Task: estimate the DFT (PBE) result for GaTeI (space group P21/c).
Answer: unit-cell volume 486.1 Å³, number of atoms in the cell 12 and volume per atom 40.51 Å³

Task: estimate the HSE06 hybrid DFT result for Ni2Cu2InSn (space group P-6m2).
Answer: unit-cell volume 86.13 Å³ and number of formula units Z 1

Q: What does r2SCAN meta-GGA give for monoclinic CeRuSn (space group C2/m, #12)?
A: The unit-cell volume is 274.6 Å³ and the number of atoms in the cell is 12.

Q: What does DFT (PBEsol) give for Hf2ZrTiSe8 (space group I-4)?
A: The unit-cell volume is 549.0 Å³ and the number of formula units Z is 2.

Task: estimate the r2SCAN+U result for CuZnMoO5 (space group C2/m).
Answer: unit-cell volume 441.3 Å³ and number of atoms in the cell 32

Q: What does r2SCAN meta-GGA give for trigonal KZrS₂ (space group P3̄m1, #164)?
A: The unit-cell volume (Z = 1) is 91.28 Å³.

Task: estimate the MACE-MPA-0 (machine-learned potential) result for MgLa2HfO6 (space group R-3).
Answer: unit-cell volume (hexagonal axes, Z = 3) 398.7 Å³ and volume per atom 13.29 Å³

Task: estimate the DFT (PBEsol) result for rhombohedral MnCo₃ (space group R3̄m, #166) (remark: doubtful).
Answer: unit-cell volume (hexagonal axes, Z = 3) 122.3 Å³

Q: What does r2SCAN meta-GGA give for hexagonal LaNiPt₄ (space group P6̄m2, #187)?
A: The unit-cell volume is 107.0 Å³, the number of atoms in the cell is 6 and the volume per atom is 17.84 Å³.

Q: What does r2SCAN meta-GGA give for monoclinic Ta₃NbO₁₀ (space group Pm, #6)?
A: The unit-cell volume is 241.8 Å³ and the number of formula units Z is 1.

Q: What does MACE-MPA-0 (machine-learned potential) give for Mg2HfGeO6 (space group R3)?
A: The unit-cell volume (hexagonal axes, 30 atoms) is 324.0 Å³ and the volume per atom is 10.80 Å³.

Q: What does rev-vdW-DF2 give for trigonal ordered Sn₀.₅Ge₀.₅S₂ (space group P3̄m1, #164)?
A: The unit-cell volume is 128.2 Å³, the number of atoms in the cell is 6 and the volume per atom is 21.37 Å³.

Task: estimate the r2SCAN meta-GGA result for orthorhombic ordered MnSn₀.₅Ge₀.₅ (space group Cmcm, #63).
Answer: unit-cell volume (16 atoms) 304.5 Å³ and volume per atom 19.03 Å³

Task: estimate the r2SCAN meta-GGA result for tetragonal Ti₃Mo₂Cu (space group P4/mmm, #123).
Answer: unit-cell volume (6 atoms) 91.92 Å³

Q: What does r2SCAN meta-GGA give for tetragonal Pt₈B₃C (space group P4/mmm, #123)?
A: The unit-cell volume (Z = 1) is 155.2 Å³.

Task: estimate the SevenNet-0 (machine-learned potential) result for tetragonal Fe₂PtNi (space group I4/mmm, #139).
Answer: unit-cell volume 100.3 Å³, number of formula units Z 2 and volume per atom 12.53 Å³